First-principles data

Calculations on La2Ba3Sb4 (P212121) with r2SCAN yield a unit cell volume of 1378 Å³ and a number of formula units Z of 4.